[r2SCAN] B4 magnesium selenide: unit-cell volume = 104.8 Å³, number of formula units Z = 2
[PBE] D022 TaAl3 (space group I4/mmm): volume of the unit cell = 127.6 Å³, number of atoms in the cell = 8
[r2SCAN] calcium chromate (space group I41/amd, no. 141): conventional cell volume = 326.9 Å³, number of formula units Z = 4, volume per atom = 13.62 Å³
[r2SCAN] TaZrC2 (space group I41/amd, no. 141): cell volume (16 atoms) = 191.7 Å³
[r2SCAN+rVV10] GaSe (space group C2/m): unit cell volume (Z = 4) = 199.9 Å³
[PBE] W5Ge3Si7 (space group Fmm2, no. 42): unit cell volume = 852.0 Å³, number of formula units Z = 4, volume per atom = 14.20 Å³
[MACE-MPA-0 (machine-learned potential)] Ga4C (space group P-43m, no. 215): conventional cell volume = 83.03 Å³, number of atoms in the cell = 5
[r2SCAN] Al8Mg3La (space group P3m1, no. 156): volume of the unit cell = 234.0 Å³, number of formula units Z = 1
[r2SCAN+rVV10] tetragonal strontium molybdate: volume of the conventional unit cell (24 atoms) = 344.9 Å³, volume per atom = 14.37 Å³
[r2SCAN+U+rVV10] CoCuRbCl5 (space group P1, no. 1): volume of the conventional unit cell = 397.4 Å³, number of formula units Z = 2, volume per atom = 24.84 Å³
[optB88-vdW] SrCd (space group R-3m) (remark: doubtful: it relaxed to a cell whose proportions differ from the given one's by over 8%): volume of the unit cell (hexagonal axes, Z = 3) = 234.0 Å³
[HSE06] MoVAs2 (space group P-3m1, no. 164): unit-cell volume = 60.53 Å³, number of formula units Z = 1, volume per atom = 15.13 Å³
[PBE+D3(BJ)] GeSSe (space group P3m1): cell volume V (Z = 1) = 62.39 Å³
[r2SCAN] Pb3Si (space group R3m, no. 160): unit cell volume (hexagonal axes, 12 atoms) = 430.7 Å³, volume per atom = 35.89 Å³
[HSE06] orthorhombic zirconium(IV) nitride: cell volume V (28 atoms) = 343.3 Å³, volume per atom = 12.26 Å³
[r2SCAN] Sn2Al4Ni5 (space group P-3m1, no. 164): unit-cell volume = 151.7 Å³, number of formula units Z = 1